Calculated properties

AgBSe$_2$ (Pna2$_1$, no. 33) by r²SCAN → rigidity modulus 25.1 GPa, Young's modulus E 68.2 GPa, ν 0.36, theoretical density 5.94 g cm⁻³, B 78.4 GPa, universal elastic anisotropy index 0.14
FeMoO4F (C2/c) by r2SCAN+U → rigidity modulus 31.9 GPa, Young's modulus E 75.4 GPa, ν 0.18, theoretical density 3.87 g cm⁻³, B 24.8 GPa, universal elastic anisotropy index 3.5